Calculated properties

Calculations on Ag1 Ba1 Ga3 (space group I4mm) (+1.6% (001) biaxial strain) with MACE-MPA-0 (machine-learned potential) yield a min. optical phonon freq. at Γ (imag. as negative) of 57.43 cm-1.
With r2SCAN, we obtain for an ordered Cd0.125Zn0.875Se(2 1 0) slab (space group F-43m) (2 Se (out of 3 Se) termination above 4 Zn, from the bulk band edges) a surface IP of 6.4 eV.
Calculations on Y4GeAs2 (space group I-42d) with r2SCAN yield a magnon bandwidth W of 710 meV.
Calculations on NaCl-type plutonium monobismuthide with r2SCAN yield an average volume per atom of 34 Å^3/atom.
With r2SCAN+rVV10, we obtain for the V_Br (q = 0) defect in Br2 Cl4 Cs2 Zr1 (space group C2/m) (cell size N_atoms = 36) a calculated width of the largest electronic gap close to EF of 3.450 eV and a calculated E_LUMO − E_HOMO of 0.139 eV.
Calculations on Si17Te56Se27 glass with r2SCAN+rVV10 (remark: a learned potential made the glass; this method failed its lab check; its conductivities tend to be low) yield a κAF(300 K) of 0.120 W/(m·K) and a thermal diffusivity κ/(ρc) at 300 K of 0.107 mm²/s.
Calculations on Ac1 Be1 Ge1 H1 (space group P3m1) with r2SCAN yield a H NQCC (absolute value) of 0.032 MHz and a highest-frequency H NQR line of 0.024 MHz.
With r2SCAN, we obtain for Sc4Hf3O12 (space group P1) an effective hole mass 23° away from the [10−1] direction of 5.6 m0, an effective mass of holes at 21° to the ac-plane normal of 7.6 m0 and an effective hole mass 30° away from the [1−11] direction of 10 m0.
Calculations on hole carriers in Cl1 Ga1 Te1 (space group Pnnm) with HSE06+SOC yield a thermoelectric power at 300 K and a carrier density of 1e+18 cm⁻³ of 442 uV/K, a thermoelectric power at 300 K and a carrier density of 1e+19 cm⁻³ of 251 uV/K, a thermoelectric power at 300 K and a carrier density of 1e+20 cm⁻³ of 98 uV/K and a thermoelectric power at 300 K and a carrier density of 1e+21 cm⁻³ of 35 uV/K.
With r2SCAN+SOC, we obtain for hole carriers in ordered Hg0.5Cd0.5Te (space group R3m) (remark: The undoped crystal's own electrons and holes change the coefficient by 10 μV/K or more up to 10¹⁹ per cm³ at 300 K, up to 10¹⁹ at 600 K and up to 10²⁰ at 900 K, and the second set's often at heavier doping and lower temperature too. Those values, of which some even have their sign reversed, hang on the gap, and on giving electrons and holes the same relaxation time. r2SCAN can close a real gap. HSE06 gives these bands a gap of 0.32 eV) a thermoelectric power at 300 K and a carrier density of 1e+18 cm⁻³ of -8 uV/K, a thermoelectric power at 300 K and a carrier density of 1e+19 cm⁻³ of 204 uV/K, a thermoelectric power at 300 K and a carrier density of 1e+20 cm⁻³ of 95 uV/K and a thermoelectric power at 300 K and a carrier density of 1e+21 cm⁻³ of 27 uV/K.
With r2SCAN with HSE06 band edges, we obtain for a Cr contact to Si(110) an n-type barrier height of 0.46 eV and a p-type barrier height of 0.66 eV. In the lab, Cr on Si shows a Schottky barrier for electrons of 0.61 eV (300 K) and a Schottky barrier for holes of 0.5 eV (p-type Si).
With r2SCAN+rVV10, we obtain for Li3AgU2Te6 (space group C2/m) an electron effective mass of 3.00 m0.
Calculations on La1 Sn2 Zn1 (space group P4/nmm) with r2SCAN yield a Zn–Sn nearest-neighbor distance of 2.77 Å, a distance between nearest tin atoms of 3.16 Å and a La–Sn nearest-neighbor distance of 3.29 Å.
Calculations on the Zr_Zn defect in Nb2 O8 Zn1 Zr1 (space group P2) with r2SCAN with HSE06 band edges (remark: further charges may be stable) yield a (+/2+) level relative to the valence band maximum of 4.02 eV and a (+/2+) level's depth below the conduction band minimum of 0.84 eV.
Calculations on Bi2 Cr1 S4 (space group C2/m) with r2SCAN yield a logarithmic volume derivative of the magnetic moment of 0.06 and a bulk modulus of 33.3 GPa.
With PBEsol+DMFT, we obtain for Al1 Co4 Nb1 (space group F-43m) a max. long-lived d moment (PM state) of 0.226 μ_B and a max. d-shell μ_inst of 1.741 μ_B.
Calculations on tetragonal Ba2ZrO4(001)/rhombohedral CuAlO2(01-12) with r2SCAN+rVV10 yield an interfacial work of separation of 0.892 J m⁻², a shortest interatomic distance across the interface of 1.90 Å and an interface dipole Δ of -2.93 eV.
With r2SCAN, we obtain for a Bi1 Nb5(0 0 1) slab (space group P4_2/mmc) an E_surf of 1.7 J m⁻².
Calculations on Ce1 Cr1 K2 Se4 (space group P2/m) with r2SCAN+rVV10 yield an E above hull of 95 meV/atom, an E_coh of 4.08 eV per atom and a density ρ of 4.47 g/cm³.
With TPSS, we obtain for Au1 Hf4 Ir1 (space group P4/mmm) (+2% axial strain in the [001] direction) a calculated bandgap energy of 0.0 eV.
With SevenNet-0+D3(BJ) (machine-learned potential), we obtain for Al2 Ga2 In1 P3 Sb2 (space group C2) a ΔHf of -0.2 eV per atom.
Calculations on As3 Nb1 Ni2 (space group Pnma) with r2SCAN+rVV10 yield a net magnetization of 0.0 μ_B/atom.
With r2SCAN, we obtain for Ca3LaMg2 (space group Pmc21) a Ca 3d partial density of states at the Fermi level per eV per Ca atom of 0.86, a La 5d partial density of states at the Fermi level per eV per La atom of 1.94 and a La 4f partial density of states at the Fermi level per eV per La atom of 0.13.
With r2SCAN, we obtain for β-Ni3Sb (space group Fm-3m) an interband imaginary permittivity ε″ at 0.5 eV of 8.0, an interband imaginary permittivity ε″ at 0.75 eV of 11, an interband imaginary permittivity ε″ at 1 eV of 14, an interband imaginary permittivity ε″ at 1.25 eV of 13, an interband imaginary permittivity ε″ at 1.5 eV of 10 and an interband imaginary permittivity ε″ at 2 eV of 7.5.